First-principles data

crystal & symmetry & functional & result \\
\hline
monoclinic LaCoC$_{2}$ & Cc & DFT-PBEsol & volume of the unit cell 209.9 Å³; number of atoms in the cell 16 \\
LaNi3Cu2 & P6/mmm & hybrid DFT (HSE06) & unit cell volume 87.91 Å³; number of formula units Z 1; volume per atom 14.65 Å³ \\
Ba2Sr(O2)3 & P-62m & DFT (r2SCAN) & conventional cell volume 337.3 Å³; number of atoms in the cell 18 \\
monoclinic SnGe$_{2}$Si$_{3}$C$_{2}$ & Cm & DFT (r2SCAN) & conventional cell volume 541.9 Å³; number of formula units Z 4 \\
orthorhombic CuPd$_{4}$O$_{5}$ & Ama2 & r2SCAN+U & cell volume (Z = 4) 485.6 Å³ \\
monoclinic Te$_{2}$SnO$_{6}$ & P2$_{1}$/c & DFT-PBEsol & unit cell volume (Z = 2) 312.8 Å³ \\
rhombohedral AgBiTe$_{2}$ & R3m & r2SCAN+rVV10 & unit cell volume (hexagonal axes) 739.0 Å³; number of atoms in the cell 24 \\
W3Ag2 & Fmmm & EAM (force field) & volume of the unit cell (Z = 4) 335.4 Å³ \\